Calculated properties

| Crystal | observed | Method | ⟨ε_static⟩ | Mean energy ⟨ħω⟩ of the polar phonon modes [meV] | Average phonon energy [meV] |
|---|---|---|---|---|---|
| gahnite (ZnAl₂O₄) | static permittivity = 8.5 (spinel, ceramic, microwave frequency) | r2SCAN | 8.6 | 93 | 56 |